| Compound | Space group | System | Method | Remark | Result |
|---|---|---|---|---|---|
| rocksalt PrN | - | electrons | HSE06 | - | max. power factor/τ (T = 300 K) 8.3 ×10¹⁰ W/(m K² s); max. power factor/τ (T = 600 K) 22 ×10¹⁰ W/(m K² s); max. power factor/τ (T = 900 K) 40 ×10¹⁰ W/(m K² s) |
| monticellite (CaMgSiO4) | Pnma | holes | r2SCAN with spin–orbit coupling | - | max. power factor/τ (T = 300 K) 14 ×10¹⁰ W/(m K² s); max. power factor/τ (T = 600 K) 23 ×10¹⁰ W/(m K² s); max. power factor/τ (T = 900 K) 25 ×10¹⁰ W/(m K² s) |
| InSiS3 | P-31m | electrons | HSE06 with spin–orbit coupling | - | largest ratio of power factor to scattering time at room temperature with a thermopower of at least 100 μV/K in magnitude 1.9 ×10¹⁰ W/(m K² s); largest ratio of power factor to scattering time at 600 K with a thermopower of at least 100 μV/K in magnitude 6.1 ×10¹⁰ W/(m K² s) |
| BaPd2P2 | P4/mmm | electrons | r2SCAN with spin–orbit coupling | The undoped crystal's own electrons and holes change the coefficient by 10 μV/K or more up to 10²¹ per cm³ at 300 K, up to 10²¹ at 600 K and up to 10²¹ at 900 K, and the second set's often at heavier doping and lower temperature too. Those values hang on the overlap, and on giving electrons and holes the same relaxation time. r2SCAN can close a real gap | max. power factor/τ (T = 300 K) 0.054 ×10¹⁰ W/(m K² s); max. power factor/τ (T = 600 K) 0.66 ×10¹⁰ W/(m K² s); max. power factor/τ (T = 900 K) 2.0 ×10¹⁰ W/(m K² s) |
| SrMg2CrN4 | Pmn21 | electrons | HSE06 with spin–orbit coupling | - | max. power factor/τ (T = 300 K) 19 ×10¹⁰ W/(m K² s); max. power factor/τ (T = 600 K) 36 ×10¹⁰ W/(m K² s); max. power factor/τ (T = 900 K) 43 ×10¹⁰ W/(m K² s) |
| K2ZnGe2O6 | C2221 | holes | r2SCAN with spin–orbit coupling | - | max. power factor/τ (T = 300 K) 5.2 ×10¹⁰ W/(m K² s); max. power factor/τ (T = 600 K) 6.6 ×10¹⁰ W/(m K² s); max. power factor/τ (T = 900 K) 7.0 ×10¹⁰ W/(m K² s) |
| CaMgSi | Pnma | holes | r2SCAN with spin–orbit coupling | The undoped crystal's own electrons and holes change the coefficient by 10 μV/K or more up to 10¹⁸ per cm³ at 300 K, up to 10¹⁹ at 600 K and up to 10²⁰ at 900 K, and the second set's often at heavier doping and lower temperature too. Those values, of which some even have their sign reversed, hang on the gap, and on giving electrons and holes the same relaxation time. r2SCAN usually makes a gap too narrow. HSE06 gives these bands a gap of 0.29 eV | max. power factor/τ (T = 300 K) 5.3 ×10¹⁰ W/(m K² s); max. power factor/τ (T = 600 K) 19 ×10¹⁰ W/(m K² s); max. power factor/τ (T = 900 K) 35 ×10¹⁰ W/(m K² s) |
| SnTe | Pnma | holes | r2SCAN with spin–orbit coupling | The undoped crystal's own electrons and holes change the coefficient by 10 μV/K or more up to 10¹⁸ per cm³ at 300 K, up to 10¹⁹ at 600 K and up to 10²⁰ at 900 K, and the second set's often at heavier doping and lower temperature too. Those values, of which some even have their sign reversed, hang on the gap, and on giving electrons and holes the same relaxation time. r2SCAN usually makes a gap too narrow. HSE06 gives these bands a gap of 0.37 eV | max. power factor/τ (T = 300 K) 5.2 ×10¹⁰ W/(m K² s); max. power factor/τ (T = 600 K) 14 ×10¹⁰ W/(m K² s); max. power factor/τ (T = 900 K) 22 ×10¹⁰ W/(m K² s) |
| BiTeI | P3m1 | electrons | r2SCAN with spin–orbit coupling | The undoped crystal's own electrons and holes change the coefficient by 10 μV/K or more up to 10¹⁸ per cm³ at 600 K and up to 10¹⁹ at 900 K, and the second set's often at heavier doping and lower temperature too. Those values hang on the gap, and on giving electrons and holes the same relaxation time. r2SCAN usually makes a gap too narrow. HSE06 gives these bands a gap of 0.44 eV | largest ratio of power factor to scattering time at 600 K with a thermopower of at least 100 μV/K in magnitude 8.6 ×10¹⁰ W/(m K² s) |
| Mg5Te4S | I-4m2 | electrons | HSE06 with spin–orbit coupling | - | largest ratio of power factor to scattering time at 600 K with a thermopower of at least 100 μV/K in magnitude 4.7 ×10¹⁰ W/(m K² s); largest ratio of power factor to scattering time at 900 K with a thermopower of at least 100 μV/K in magnitude 8.1 ×10¹⁰ W/(m K² s) |
| Mg3V2O8 | R-3m | electrons | r2SCAN with spin–orbit coupling | The electrons are so heavy that they may hop rather than move in bands, which the calculation assumes | max. power factor/τ (T = 300 K) 19 ×10¹⁰ W/(m K² s); max. power factor/τ (T = 600 K) 19 ×10¹⁰ W/(m K² s); max. power factor/τ (T = 900 K) 18 ×10¹⁰ W/(m K² s) |
| CdBe4Te5 | I-4m2 | holes | HSE06 with spin–orbit coupling | - | max. power factor/τ (T = 300 K) 5.3 ×10¹⁰ W/(m K² s); max. power factor/τ (T = 600 K) 14 ×10¹⁰ W/(m K² s); max. power factor/τ (T = 900 K) 26 ×10¹⁰ W/(m K² s) |
| ZnCrO4 | Cmcm | electrons | r2SCAN with spin–orbit coupling | - | max. power factor/τ (T = 300 K) 11 ×10¹⁰ W/(m K² s); max. power factor/τ (T = 600 K) 26 ×10¹⁰ W/(m K² s); max. power factor/τ (T = 900 K) 32 ×10¹⁰ W/(m K² s) |
| Sr3AlO4F | I4/mcm | holes | r2SCAN with spin–orbit coupling | - | max. power factor/τ (T = 300 K) 18 ×10¹⁰ W/(m K² s); max. power factor/τ (T = 600 K) 33 ×10¹⁰ W/(m K² s); max. power factor/τ (T = 900 K) 37 ×10¹⁰ W/(m K² s) |
| y-Y2Si2O7 | - | electrons | r2SCAN with spin–orbit coupling | - | max. power factor/τ (T = 300 K) 3.3 ×10¹⁰ W/(m K² s); max. power factor/τ (T = 600 K) 8.9 ×10¹⁰ W/(m K² s); max. power factor/τ (T = 900 K) 16 ×10¹⁰ W/(m K² s) |
| LiSr3NbO6 | R-3c | electrons | r2SCAN with spin–orbit coupling | - | max. power factor/τ (T = 300 K) 20 ×10¹⁰ W/(m K² s); max. power factor/τ (T = 600 K) 31 ×10¹⁰ W/(m K² s); max. power factor/τ (T = 900 K) 33 ×10¹⁰ W/(m K² s) |
| K3Ta(O2)4 | I-42m | holes | HSE06 with spin–orbit coupling | The holes are so heavy that they may hop rather than move in bands, which the calculation assumes | max. power factor/τ (T = 300 K) 11 ×10¹⁰ W/(m K² s); max. power factor/τ (T = 600 K) 12 ×10¹⁰ W/(m K² s); max. power factor/τ (T = 900 K) 11 ×10¹⁰ W/(m K² s) |
| La3Ta2N5Se2 | I4/mmm | electrons | r2SCAN with spin–orbit coupling | The undoped crystal's own electrons and holes change the coefficient by 10 μV/K or more up to 10¹⁸ per cm³ at 600 K and up to 10¹⁹ at 900 K, and the second set's often at heavier doping and lower temperature too. Those values hang on the gap, and on giving electrons and holes the same relaxation time. r2SCAN usually makes a gap too narrow. HSE06 gives these bands a gap of 0.72 eV | max. power factor/τ (T = 300 K) 4.5 ×10¹⁰ W/(m K² s); max. power factor/τ (T = 600 K) 11 ×10¹⁰ W/(m K² s); max. power factor/τ (T = 900 K) 24 ×10¹⁰ W/(m K² s) |
| CdAlSbTe | R3m | holes | HSE06 with spin–orbit coupling | - | largest ratio of power factor to scattering time at room temperature with a thermopower of at least 100 μV/K in magnitude 4.2 ×10¹⁰ W/(m K² s) |
| Sr2YTaO6 | I4/m | holes | r2SCAN with spin–orbit coupling | - | max. power factor/τ (T = 300 K) 42 ×10¹⁰ W/(m K² s); max. power factor/τ (T = 600 K) 51 ×10¹⁰ W/(m K² s); max. power factor/τ (T = 900 K) 57 ×10¹⁰ W/(m K² s) |
| AlGeTe3 | P-31m | electrons | r2SCAN with spin–orbit coupling | The undoped crystal's own electrons and holes change the coefficient by 10 μV/K or more up to 10¹⁸ per cm³ at 900 K, and the second set's often at heavier doping and lower temperature too. Those values hang on the gap, and on giving electrons and holes the same relaxation time. r2SCAN usually makes a gap too narrow. HSE06 gives these bands a gap of 1.39 eV | max. power factor/τ (T = 300 K) 24 ×10¹⁰ W/(m K² s); max. power factor/τ (T = 600 K) 57 ×10¹⁰ W/(m K² s); max. power factor/τ (T = 900 K) 84 ×10¹⁰ W/(m K² s) |
| BaCu4S3 | Cmcm | holes | HSE06 with spin–orbit coupling | - | max. power factor/τ (T = 300 K) 5.1 ×10¹⁰ W/(m K² s); max. power factor/τ (T = 600 K) 13 ×10¹⁰ W/(m K² s); max. power factor/τ (T = 900 K) 23 ×10¹⁰ W/(m K² s) |
| LuAl3C3 | P63/mmc | holes | r2SCAN with spin–orbit coupling | The undoped crystal's own electrons and holes change the coefficient by 10 μV/K or more up to 10¹⁹ per cm³ at 600 K and up to 10²⁰ at 900 K, and the second set's often at heavier doping and lower temperature too. Those values, of which some even have their sign reversed, hang on the gap, and on giving electrons and holes the same relaxation time. r2SCAN usually makes a gap too narrow. HSE06 gives these bands a gap of 0.70 eV | largest ratio of power factor to scattering time at 600 K with a thermopower of at least 100 μV/K in magnitude 11 ×10¹⁰ W/(m K² s) |
| CsSH | I4/m | electrons | HSE06 with spin–orbit coupling | - | max. power factor/τ (T = 300 K) 5.5 ×10¹⁰ W/(m K² s); max. power factor/τ (T = 600 K) 19 ×10¹⁰ W/(m K² s); max. power factor/τ (T = 900 K) 40 ×10¹⁰ W/(m K² s) |